First-principles data

Compound  Space group  Functional  Remark  Result
Cu2ZnO4  Fd-3m  r2SCAN+rVV10  -  magnetic moment per formula unit 4.00 μB
Ni12TbB6  R-3m  r2SCAN  4f moments left out  magnetic moment 0.00 μB/formula unit
W4Cu2LuLaO16  P1  HSE06  -  total magnetic moment 0.00 μB/formula unit
Ag4PtTi7  C2/m  LDA  doubtful; another spin order may be lower  total magnetic moment 2.54 μB/formula unit
OsCrBa2O6  P-6m2  r2SCAN+U  -  magnetic moment 0.00 μB per formula unit
Cd3C2O6  R-3c  r2SCAN  -  total spin moment per formula unit 0.00 μB
cubic PrH2  -  PBE  4f moments left out  magnetic moment 0.00 μB/formula unit
rock-salt InSe  Fm-3m  r2SCAN  -  total magnetic moment per formula unit 0.00 μB
Ru6Mn3Cr2Nb  C2/m  HSE06  another spin order may be lower  magnetic moment 15.38 μB per formula unit
Ru3CaSr5H18  I-4m2  r2SCAN  -  magnetic moment 0.00 μB per formula unit
Ti2CO2  Pmn21  r2SCAN+rVV10  -  total magnetic moment 0.00 μB/formula unit
LaNdTe6  Amm2  PBE+D3(BJ)  another spin order may be lower  magnetic moment per formula unit 3.05 μB
BiMn2Sb  P-3m1  r2SCAN  -  magnetic moment 7.6 μB per formula unit
LaCoIn5  P4/mmm  r2SCAN  -  total magnetic moment per formula unit 0.00 μB
triclinic V2CoO6  -  r2SCAN+U  the magnetic order is undecided  net magnetic moment 3.00 μB per formula unit
Mg2LaLi  Fm-3m  r2SCAN  -  net magnetic moment 0.00 μB per formula unit